In$_{5}$Al$_{3}$P$_{2}$Sb$_{6}$ in Pm, No. 6 was studied in PET-OMat-S (machine-learned potential), where its conventional cell volume (16 atoms) equals 499.3 Å³.
Within HSE06+D3, Zn2SeS in P-4m2 is found to have a conventional cell volume of 82.64 Å³, a number of formula units Z of 1 and a volume per atom of 20.66 Å³.
Zr$_{2}$Fe$_{2}$Ir$_{4}$CoNi$_{3}$Ga$_{4}$ in Fmm2, No. 42 was studied in GGA-PBEsol, where its conventional cell volume (64 atoms) equals 865.4 Å³.
Within DFT-LDA, CuSiAsTe in R3m, No. 160 is found to have a conventional cell volume (hexagonal axes, 12 atoms) of 272.0 Å³ and a volume per atom of 22.67 Å³.
Within GGA-PBEsol, SrAl$_{2}$Te$_{4}$ (strontium aluminum telluride) in I422, No. 97 is found to have a conventional cell volume of 448.3 Å³ and a number of formula units Z of 2.
Within PET-OMat-S (machine-learned potential), strontianite (SrCO3) in Pnma is found to have a conventional cell volume (Z = 4) of 270.2 Å³.
Within r2SCAN meta-GGA, LiMgGaAlPbBi in P3m1, No. 156 is found to have a conventional cell volume (Z = 1) of 147.1 Å³ and a volume per atom of 24.52 Å³.
Within GFN1-xTB (tight binding), Ga$_{2}$PAs in Ima2, No. 46 is found to have a conventional cell volume of 741.7 Å³ and a number of formula units Z of 8.